First-principles data

Crystal; Symmetry; Case; Theory; Remark; Result
cubic silicon hexaboride; -; -; RPBE; from a calculation that gave no moduli; "elastic constant C11 393 GPa; elastic constant C12 21.3 GPa; elastic constant C13 21.3 GPa; elastic constant C33 393 GPa; elastic constant C44 -10.4 GPa; elastic constant C66 -10.4 GPa"
NaTlPuBr6; P-31c; -; HSE06; -; calculated least direct gap 1.35 eV
CaB4S7; Pmn21; -; r2SCAN shifted to the HSE06 gap; -; "onset of direct absorption at 1 per μm 4.14 eV; calculated onset above band gap 0.37 eV; onset of direct absorption at 10 per μm 4.42 eV; direct absorption at 589 nm 0.00 per μm; efficiency of an ideal solar cell 0.5 μm thick by direct absorption 0.0 %"
tetragonal RbInTe2; I4/mcm; -; phonons at Γ and the response to a field (r2SCAN+rVV10); -; "static permittivity, as AMSET was given it 9.4; polar phonon's effective energy 18 meV"
hexagonal BaCu2; P6/mmm; -; HSE06; -; "elastic constant C13 23.67 GPa; elastic constant C33 47.08 GPa; elastic constant C44 20.54 GPa; Poisson's ratio (Hill average) 0.273; longitudinal speed of sound in a polycrystal 3.233 km/s; transverse speed of sound in a polycrystal 1.807 km/s"
tetragonal ordered BaMg0.5Zn0.5AsF; P-4m2; -; G0W0 with spin-orbit coupling; -; calculated band gap 2.3 eV
tetragonal Ce2ONTe; I-4m2; -; r2SCAN; -; states at Fermi level with spin-orbit coupling 1.36 per eV per atom
monoclinic Y(CN2)F; P2_1/m; O on the F site, in equilibrium with the competing phases the host would decompose into; r2SCAN with HSE06 band edges; further charges may be stable; formation energy with Fermi level in mid gap 1.53 eV
rhombohedral TaMo2Fe9; R-3m; -; r2SCAN; -; "field gradient Vzz (Ta) 22.0 ×10²¹ V/m²; field gradient's asymmetry (Ta) 0.00; quadrupole coupling size (Ta) 1686 MHz; highest NQR line (Ta) 361 MHz; field gradient Vzz (Mo) 3.71 ×10²¹ V/m²; field gradient's asymmetry (Mo) 0.00"
LaBi2CuO4Br2; Cccm; (010) surface; the study of adsorption in HSE06 (starting from r2SCAN's structures); -; adsorption energy of CO by HSE06 -0.77 eV
tetragonal CaGeAs; P4/nmm; -; r2SCAN; -; "nearest neighbours (Ge–As) 2.35 Å; nearest neighbours (Ca–As) 2.94 Å"
Sr3Mg2In7; R-3m; -; r2SCAN; -; "shear modulus 22.1 GPa; Young's modulus 56.1 GPa; Poisson ratio 0.27; density 5.53 g/cm³; hydrostatic bulk modulus 40.6 GPa; universal anisotropy index 0.03"
rhombohedral Y3VO6; R-3; -; r2SCAN+U; -; "shear modulus 25.7 GPa; Young's modulus 73.2 GPa; Poisson ratio 0.42; density 5.05 g/cm³; hydrostatic bulk modulus 158 GPa; universal anisotropy index 21"
monoclinic Sc3ZrO; C2/m; -; r2SCAN; -; "density 4.26 g/cm³; energy above competing phases 66 meV/atom; cohesive energy 5.35 eV/atom; states at Fermi level 0.82 per eV per atom"
tetragonal CrPd15Sn4; P4/mmm; 119Sn Mössbauer spectrum; r2SCAN; -; mean isomer shift against CaSnO3 or SnO2 1.69 mm/s
4H-barium manganese trioxide(10-10); -; -; r2SCAN+U; -; surface energy 1.0 J/m2
rhombohedral vanadium(IV) sulfide (VS2); R-3m; -0.8% (0001) biaxial strain; r2SCAN+D3(BJ); -; lowest optical phonon at the zone centre (negative if imaginary) 211.5 cm⁻¹
hexagonal Rb3S2F; P6_3/m; -; GW (G0W0@HSE06); -; calculated band gap 4.6 eV
trigonal ordered Sn0.6Ge0.4Se2; P-3m1; neutral Ge antisite on the Se site (site 1 of 5), 45 atoms per supercell; LDA; -; density of states within about 0.4 eV of the Fermi level 0.453 states/eV per atom
monoclinic SnGe2Te3; Cm; -; HSE06; -; calculated band gap 0.7 eV
RbLiHfSe3; P21/m; -; r2SCAN+rVV10; -; volume 26 Å³/atom
monoclinic lithium vanadyl arsenate (LiVO(AsO4)); P2_1/m; neutral O vacancy, O-rich conditions; r2SCAN+U; -; formation energy 2.7 eV
Sn3CGe2; P-4m2; +0.75% uniaxial strain along [001]; PET-OMAD-S (machine-learned potential); -; volume 24 Å³/atom
monoclinic Sc4Pd2In5; P2/m; -; r2SCAN; -; "electrons per atom (filled shells, In 5p) 2.3; band centre from the Fermi level (filled shells, In 5p) -2.67 eV"
orthorhombic ThRe4P2; Cmmm; -; r2SCAN; -; "states at the Fermi level per eV per atom of its element (Th 6d) 0.28; states at the Fermi level per eV per atom of its element (Th 5f) 0.18; states at the Fermi level per eV per atom of its element (Re 5d) 0.30; states at the Fermi level per eV per atom of its element (P 3p) 0.035"
trigonal ZnSnO; P3m1; -; PET-MAD, harmonic, on a structure that the potential relaxed and DFT didn't; -; "lowest optical phonon at Γ (negative if imaginary) by a learned potential 17 cm⁻¹; highest phonon at Γ without the LO shift by a learned potential 553 cm⁻¹; lowest phonon among the waves that double the cell (negative if imaginary) by a learned potential -20 cm⁻¹; most imaginary phonon (negative, or 0 if there is none) by a learned potential -20 cm⁻¹; top of the phonon spectrum by a learned potential 553 cm⁻¹"
orthorhombic Sr2ZnAsP; Cmc2_1; -; r2SCAN+SOC; -; "undoped Seebeck coefficient (600 K) -283 μV/K; undoped Seebeck coefficient (900 K) -209 μV/K"
columbite-type tin(IV) oxide; -; Sn vacancy; r2SCAN with HSE06 band edges; -; transition level above valence band (-3/-4) 2.84 eV
cubic CmPdBi; F-43m; -; r2SCAN+rVV10; -; net moment 0.00 μB per formula unit
Pt8In2As; P4/mmm; (001) surface, ending in half a plane of As over 2 Pt; r2SCAN; -; surface energy 1.2 J/m2
hexagonal LaCeH2Br4; P-6m2; -; r2SCAN+rVV10 shifted to the HSE06 gap; -; "onset of direct absorption at 1 per μm 4.20 eV; calculated onset above band gap 0.03 eV; onset of direct absorption at 10 per μm 6.73 eV; direct absorption at 589 nm 0.00 per μm; efficiency of an ideal solar cell 0.5 μm thick by direct absorption 0.0 %"
La3Ge4; Immm; -; r2SCAN; -; "states at the Fermi level per eV per atom of its element (La 5d) 0.59; states at the Fermi level per eV per atom of its element (La 4f) 0.093; states at the Fermi level per eV per atom of its element (Ge 4s) 0.030; states at the Fermi level per eV per atom of its element (Ge 4p) 0.26"